| crystal | space group | case | theory | defect formation energy [eV] |
|---|---|---|---|---|
| Ta2MoZn | P4/mmm | neutral Zn vacancy, 32-atom cell, from the pure elements | PET-MAD-S 1.6 (machine-learned potential) | 2.2 |
| ZrRhAs | P31m | neutral V(Rh) defect, 27-atom supercell, referenced to the pure elements | SevenNet-l3i5 (machine-learned potential) | 1.0 |
| Sr10Si10O | C2/m | neutral N interstitial, 42-atom cell, from the pure elements | PET-MAD-S 1.6 (machine-learned potential) | -1.1 |
| K3PtH5 | P4/mbm | neutral V(Pt) defect, Pt-rich chemical potentials | DFT-r2SCAN | 3.1 |
| SrLaCuTe3 | P-1 | neutral Cu(La) defect, 36-atom supercell, referenced to the pure elements | DFT-r2SCAN | 5.9 |
| Fe2Ni7 | P-31m | neutral V(Ni) defect (next to 6 Fe and 6 Ni), Ni-rich case, periodic cell with 27 atoms | DFT-PBEsol | 2.0 |
| beta-dinickel diphosphate | - | neutral V(O) defect, O-rich chemical potentials | r²SCAN+U | 4.0 |